{"formula": "Mg2SrN2", "sg": "P-3m1", "xc": "PBE", "volume of the conventional unit cell [Å³]": 73.38, "number of atoms in the cell": 5}
{"formula": "weberite Ca2Sb2O7", "xc": "r²SCAN", "unit cell volume (44 atoms) [Å³]": 560.6}
{"formula": "Sc4InN5", "sg": "I4/m", "xc": "GAM", "cell volume [Å³]": 240.3, "number of formula units Z": 2}
{"formula": "PdRb2C2", "sg": "P-3m1", "xc": "PBE", "cell volume V (5 atoms) [Å³]": 136.8}